Computed values

1. PbSbVO5 [P-1]: r2SCAN meta-GGA total spin moment per formula unit 0.00 μB
2. Be3VO4 [Pm-3m]: DFT (PBEsol) net magnetic moment 0.00 μB/formula unit
3. orthorhombic Mg$_{2}$NaK$_{3}$Si$_{2}$O$_{8}$ [Pca2$_{1}$, No. 29]: r2SCAN+rVV10 net magnetic moment 0.00 μB per formula unit
4. trigonal Ge$_{17}$Se$_{2}$ [P$\bar{3}$m1, No. 164]: r2SCAN+rVV10 total spin moment 0.00 μB per formula unit
5. orthorhombic Mn$_{6}$Ag$_{2}$TlCsTe$_{8}$ [Pmc2$_{1}$, No. 26]: r2SCAN+rVV10 total magnetic moment 0.00 μB per formula unit
6. tetragonal Pt$_{2}$MnZr [I4/mmm, No. 139]: HSE06 hybrid DFT (remark: other calculations of this phase find no net moment) magnetic moment per formula unit 4.57 μB
7. hexagonal GaKSiO$_{4}$ [P6$_{3}$, No. 173]: DFT (PBE) net magnetic moment 0.00 μB per formula unit
8. tetragonal PdCo$_{2}$GeSi$_{2}$ [P4/mmm, No. 123]: MS-PBEl (remark: another spin order may be lower) net moment 1.54 μB/formula unit